Simulation summary

At the r2SCAN, against HSE06's band edges level, interstitial fluorine in orthorhombic magnesium germanium nitride shows an ionization energy of the deepest defect level, measured from the nearer band edge of 1.41 eV and an acceptor level above the VBM of 1.41 eV.
At the r2SCAN+rVV10, against HSE06's band edges level, interstitial hydrogen in GaGe2Sb in I-42d shows an ionization energy of the deepest defect level, measured from the nearer band edge of 0.16 eV, a donor ionisation energy (EC − ED) of 0.25 eV, an acceptor level above the VBM of 0.16 eV and an E_f(H_i⁺, EF = E_VBM) of 1.55 eV.